Crystal  Symmetry  System  Functional  Remark  Result
half-Heusler ThRhSb  -  -  r2SCAN+rVV10  -  n(Sb 5s) per atom summed over filled states 1.5; DOS-weighted average of E − E_VBM over occupied Sb 5s states -9.36 eV; n(Sb 5p) per atom summed over filled states 3.4; DOS-weighted average of E − E_VBM over occupied Sb 5p states -2.67 eV
barium mercury protactinium bromide BaHgPaBr6  P-31c  -  r2SCAN+rVV10  -  magnetic moment 0.11 μB per atom
Ni4Ge3Si  Pm  (001) surface, ending in Ge over Ni, Ni and Ge  DFT-r2SCAN  -  electron work function 4.54 eV
beta-LiSn  I41/amd  -  DFT-r2SCAN  -  plasma frequency 4.9 eV; root mean square electron velocity on the Fermi surface 0.91 ×10⁶ m/s; electronic density of states N(EF) for both spin directions 0.23 per eV per atom; λep 0.45; transport EPC parameter 0.44; phonon energy ħω where cumulative λtr(ω) reaches λtr/2 9.6 meV
AcPuPO2  Cmcm  -  DFT-r2SCAN  -  formation energy relative to the convex hull 23 meV atom⁻¹; cohesive energy of the solid 6.00 eV/atom; ρ_calc 9.15 g/cm3; formation energy per atom including spin-orbit coupling -2.863 eV/atom
lanthanum palladium platinum germanide La3Pd2Pt2Ge4  Immm  -  DFT-r2SCAN  -  real dielectric function ε1(633 nm) 0.21; ε2 at 633 nm 9.4
strontium zinc tin fluoride SrZnSnF6  P312  -  DFT-r2SCAN  -  formation energy relative to the convex hull 151 meV atom⁻¹; cohesive energy of the solid 4.25 eV/atom; ρ_calc 4.41 g/cm3; formation energy per atom including spin-orbit coupling -2.932 eV/atom
ordered InGaS2.5Se0.5  C2  (100) surface, film 4.6 angstroms in thickness  DFT-HSE06  -  calculated band-gap energy 1.62 eV
P6/mmm CoSn(10-10) on Fm-3m BaSe(100)  -  -  r2SCAN+rVV10  -  minimum interfacial distance 2.47 angstrom; interfacial dipole 1.62 eV
C10H24N2NiO6  C2  -  r2SCAN+rVV10  -  calculated band-gap energy 3.21 eV
Ti-Ru-Rh compound Ti4RuRh3  P4/mmm  -  DFT-r2SCAN  metallic, and in good metals electrons carry most of the heat  bulk modulus divided by modulus of rigidity 4.68; vl 5.65 km/s; shear sound velocity 2.30 km/s; mean sound speed 2.61 km/s; Debye temperature 317 K; κph,min 0.95 W m-1 K-1
Al2O3  -  Si migration by the interstitial mechanism, corundum, charge +4  DFT-r2SCAN  r2SCAN's barrier changed by +0.51 eV from the smaller supercell to the larger, so it may not be converged in the cell's size; this method missed its lab check  Em (3D) 3.23 eV